compound, space group, functional, result
hafnium manganese boride HfMn2B4, Immm, DFT-r2SCAN, unit cell volume (Z = 2) 129.1 Å³
potassium copper telluride KCu2Te2, I4/mmm, r²SCAN+rVV10, unit-cell volume (10 atoms) 251.0 Å³; volume per atom 25.10 Å³
Sr2MgS3, P-3m1, DFT (LDA), cell volume 136.0 Å³; number of atoms in the cell 6; volume per atom 22.67 Å³
AmI2·2H2O, C2/c, DFT-r2SCAN, volume of the unit cell (36 atoms) 637.9 Å³
GaAlPSb, R3m, PET-OMat-S (machine-learned potential), volume of the conventional unit cell (hexagonal axes) 306.1 Å³; number of formula units Z 3
cadmium tin selenide Cd2SnSe4, Fmm2, DFT-r2SCAN, volume of the unit cell 840.4 Å³; number of formula units Z 4; volume per atom 30.01 Å³
NaLiPbGeCl6, R3, DFT-r2SCAN, "unit cell volume (hexagonal axes, Z = 3) 808.1 Å³; volume per atom 26.94 Å³"
Ca2Zn2TiN4, C2/m, DFT-r2SCAN, unit cell volume (18 atoms) 218.5 Å³; volume per atom 12.14 Å³